According to r²SCAN+rVV10, SrCaMgAsP in Cmc2₁ has a shear modulus of 34.6 GPa, a Young's modulus of 83.9 GPa, a Poisson ratio of 0.21, a density of 3.39 g/cm³, a hydrostatic bulk modulus of 47.0 GPa and a universal anisotropy index of 0.41.
According to r²SCAN+rVV10, neutral interstitial oxygen in Hf₃CrAl₂C₂ in P3m1 (32-atom supercell, elemental reference states) has a formation energy of -4.49 eV.
According to r2SCAN, Ni₄B₃ in Pnma (300 K) has a frequency below which heat is carried in 100 nm grains (50%) of 97 cm-1 and a frequency below which heat is carried in 100 nm grains (90%) of 212 cm-1.
At the r2SCAN level, ZrCo6Si6 in P6/mmm (+1.12% shear strain between [1-100] and [0001]) shows a density of states within about 0.4 eV of the Fermi level of 0.536 states/eV per atom, an energy relative to the unstrained cell of 0.614 meV/atom and a shear stress of 1.482 GPa.
At the r²SCAN+rVV10 level, Hf2TiSi2 in C2/m shows a density of states within about 0.2 eV of the Fermi level of 0.555 states/eV per atom.
At the r²SCAN+rVV10 level, C5H5N5 in P21/c shows an electrons per atom (filled shells, C 2p) of 2.7, a band centre from the valence band top (filled shells, C 2p) of -5.24 eV, an electrons per atom (filled shells, H 1s) of 0.7, a band centre from the valence band top (filled shells, H 1s) of -6.89 eV, an electrons per atom (filled shells, N 2p) of 3.3 and a band centre from the valence band top (filled shells, N 2p) of -4.62 eV.
At the HSE06 level, a phosphorus atom occupying a selenium lattice site in 2H-WSe₂ shows a transition level above valence band (0/-1) of 0.15 eV and a transition level below conduction band (0/-1) of 1.30 eV.
According to r2SCAN, TlIr(SO₄)₂ in P-3 has an energy above hull of 0.0 meV/atom, a cohesive energy of 4.37 eV/atom, a density of 5.85 g/cm³ and a formation energy with spin-orbit coupling of -1.210 eV/atom.
At the r²SCAN+U level, Co₂B₂O₅ in P-1 shows a highest phonon frequency of 1550 cm-1, a highest longitudinal phonon frequency at gamma of 1526 cm-1, a mean phonon frequency of 530 cm-1, a Debye temperature of the mean phonon frequency of 1016 K, a widest phonon gap of 182 cm-1 and a zero point energy of 98.5 meV/atom.
According to r2SCAN, the La₂BeO₄(210) surface in Pnma has a surface energy of 0.67 J/m2.
At the HSE06 + SOC level, holes in La₂Ta₂O₇F₂ in C2/m shows a Seebeck coefficient at 900 K (doping 1e+18 per cm³) of 770 μV/K, a Seebeck coefficient at 900 K (doping 1e+19 per cm³) of 572 μV/K, a Seebeck coefficient at 900 K (doping 1e+20 per cm³) of 374 μV/K and a Seebeck coefficient at 900 K (doping 1e+21 per cm³) of 178 μV/K.
According to r²SCAN with HSE06 band edges, a vanadium atom occupying a tungsten lattice site in Sr₃WN₄ in Pmn2₁ (Δμ at the growth limit of lowest defect ΔHf) has a formation energy with Fermi level in mid gap of 1.49 eV.
At the DD-r²SCANH+SOC level, rock-salt PbSe in Fm-3m (+1% biaxial strain in the (110) plane, other dimensions held) shows a calculated band gap of 0.19 eV. Measurements on unstrained PbSe (Fm-3m) find a band gap of 0.28 eV (300 K, direct).
According to r²SCAN+rVV10, amorphous Si₀.₈₉Ca₀.₁₁O₀.₅₉₈N₀.₈₆₁ (remark: a learned potential made the glass) has an electronic dielectric constant of 3.38 and a static dielectric constant of 8.18.
At the r2SCAN level, Zr₄BeB₇ in Cmm2 shows a density of 5.87 g/cm³, an energy above competing phases of 3 meV/atom, a cohesive energy of 6.80 eV/atom and a states at Fermi level of 0.15 per eV per atom.
At the r2SCAN level, Mo₂Ir₃B₅ in Imm2 shows a resistivity times mean free path along worst axis of 18.1 ×10⁻¹⁶ Ω m².
At the r2SCAN level, ZrZn₃ in P6₃/mmc shows a field gradient Vzz (Zr) of 4.67 ×10²¹ V/m², a field gradient's asymmetry (Zr) of 0.05, a quadrupole coupling size (Zr) of 19.9 MHz, a highest NQR line (Zr) of 5.95 MHz, a field gradient Vzz (Zn) of 4.47 ×10²¹ V/m² and a field gradient's asymmetry (Zn) of 0.68.
According to r2SCAN, CsPbF₃ in R3c has a distance to the next valence band of 2.36 eV.
At the r2SCAN level, BaAu₂ZnSn in I-4m2 shows a calculated band gap of 0.00 eV.
At the HSE06 level, Mg₃NF₃ in Pm-3m shows a calculated least direct gap of 5.36 eV.
According to r2SCAN, Ti₄NiGaN₂ in P-6m2 has a volume of 12.3 Å³/atom.
At the r2SCAN level, a fluorine atom occupying an oxygen lattice site paired with a missing oxygen atom in c-In₂O₃ shows a lowest energy found relative to the nearest pair (charge +3, 4.13 Å apart) of 0.21 eV, a lowest energy found relative to the nearest pair (charge +3, 4.33 Å apart) of 0.07 eV, a lowest energy found relative to the nearest pair (charge +3, 4.37 Å apart) of 0.09 eV, a lowest energy found relative to the nearest pair (charge +3, 4.5 Å apart) of -0.04 eV, a lowest energy found relative to the nearest pair (charge +3, 4.54 Å apart) of -0.09 eV and a lowest energy found relative to the nearest pair (charge +3, 4.64 Å apart) of -0.18 eV.
According to r2SCAN, monoclinic Gd₂SiO₅ has a thermal expansion at 300 K (a) of 5.6 ppm/K, a thermal expansion at 300 K (b) of 12.4 ppm/K and a thermal expansion at 300 K (c) of 7.7 ppm/K.
At the r2SCAN level, xenotime-type ScAsO₄ shows a shear modulus of 76.9 GPa, a Young's modulus of 199 GPa, a Poisson ratio of 0.30, a density of 4.41 g/cm³, a hydrostatic bulk modulus of 158 GPa and a universal anisotropy index of 0.91.